Calculated properties

Task: estimate the HSE06 result for substitutional Y on the Hf site in amorphous Hf–Si–O (16.7 at.% Hf, 16.7 at.% Si and 66.7 at.% O) (mean over sites) (remark: this method missed its lab check; a learned potential made the glass; only 3 of 6 sites gave a value).
Answer: vertical trap level above the valence band edge for q = 0 → -1 3.23 eV, E_c − E_vert(0→-1) 2.74 eV, vertical trap level above the valence band edge for q = -1 → 0 0.09 eV and E_c − E_vert(-1→0) 5.88 eV

Task: estimate the HSE06 result for an interstitial C atom in amorphous Sc–O (40 at.% Sc and 60 at.% O) (mean over sites) (remark: this method missed its lab check; a learned potential made the glass).
Answer: vertical trap level above the valence band edge for q = +3 → +4 0.99 eV, E_c − E_vert(+3→+4) 4.49 eV, vertical trap level above the valence band edge for q = +3 → +2 4.67 eV, E_c − E_vert(+3→+2) 0.82 eV, vertical trap level above the valence band edge for q = +2 → +1 5.11 eV and E_c − E_vert(+2→+1) 0.37 eV

Q: What does HSE06 give for O vacancy in amorphous Hf2Si2O5N2 (mean over sites) (remark: this method missed its lab check in oxides; a learned potential made the glass; only 2 of 6 sites gave a value)?
A: The vertical trap level above the valence band edge for q = -1 → -2 is 4.91 eV and the E_c − E_vert(-1→-2) is -0.45 eV.

Task: estimate the HSE06 result for an interstitial Cl atom in amorphous Hf–O (33.3 at.% Hf and 66.7 at.% O) (mean over sites) (remark: this method missed its lab check; a learned potential made the glass; only 2 of 6 sites gave a value).
Answer: vertical trap level above the valence band edge for q = -1 → 0 0.04 eV and E_c − E_vert(-1→0) 5.64 eV

Q: What does HSE06 give for Hf on Si's site in amorphous SiO2 (mean over sites) (remark: this method missed its lab check; a learned potential made the glass; HSE06 spreads holes too much in silica; only 1 of 6 sites gave a value)?
A: The vertical trap level above the valence band edge for q = 0 → -1 is 8.26 eV and the E_c − E_vert(0→-1) is -0.78 eV.

Task: estimate the HSE06 result for an interstitial Au atom in amorphous Si–N–O (40 at.% Si, 40 at.% N and 20 at.% O) (mean over sites) (remark: this method missed its lab check in oxides; a learned potential made the glass; only 1 of 6 sites gave a value).
Answer: vertical trap level above the valence band edge for q = +1 → +2 -1.51 eV and E_c − E_vert(+1→+2) 5.75 eV

Task: estimate the HSE06 result for substitutional Nb on the La site in amorphous La–Si–O (18.2 at.% La, 18.2 at.% Si and 63.6 at.% O) (mean over sites) (remark: this method missed its lab check; a learned potential made the glass).
Answer: vertical trap level above the valence band edge for q = +2 → +1 4.71 eV, E_c − E_vert(+2→+1) 1.12 eV, vertical trap level above the valence band edge for q = +1 → +2 1.78 eV, E_c − E_vert(+1→+2) 4.06 eV, vertical trap level above the valence band edge for q = +1 → 0 5.40 eV and E_c − E_vert(+1→0) 0.46 eV

Task: estimate the HSE06 result for an interstitial C atom in amorphous Al–O (40 at.% Al and 60 at.% O) (mean over sites) (remark: this method missed its lab check; a learned potential made the glass).
Answer: vertical trap level above the valence band edge for q = +3 → +2 3.75 eV, E_c − E_vert(+3→+2) 1.71 eV, vertical trap level above the valence band edge for q = +2 → +1 5.14 eV, E_c − E_vert(+2→+1) 0.40 eV, vertical trap level above the valence band edge for q = +1 → +2 1.31 eV and E_c − E_vert(+1→+2) 4.15 eV

Q: What does HSE06 give for an interstitial Cl atom in amorphous Al–Mg–O (28.6 at.% Al, 14.3 at.% Mg and 57.1 at.% O) (mean over sites) (remark: this method missed its lab check; a learned potential made the glass; often inside a band)?
A: The vertical trap level above the valence band edge for q = +1 → 0 is 5.23 eV and the E_c − E_vert(+1→0) is -0.05 eV.

Q: What does HSE06 give for interstitial C in amorphous Si4O5N2 (mean over sites) (remark: this method missed its lab check in oxides; a learned potential made the glass; HSE06 spreads holes too much in silica)?
A: The vertical trap level above the valence band edge for q = +2 → +1 is 3.38 eV, the E_c − E_vert(+2→+1) is 2.15 eV, the vertical trap level above the valence band edge for q = +1 → 0 is 3.35 eV, the E_c − E_vert(+1→0) is 2.05 eV, the vertical trap level above the valence band edge for q = 0 → +1 is 0.25 eV and the E_c − E_vert(0→+1) is 5.34 eV.